Simulation summary

Compound  Space group  Method  Result
Hf5IrIn4  P4/mmm  r2SCAN meta-GGA  unit cell volume 204.6 Å³; number of formula units Z 1; volume per atom 20.46 Å³
hexagonal NaO9Sb3  #191  DFT (PBEsol)  unit cell volume (13 atoms) 193.4 Å³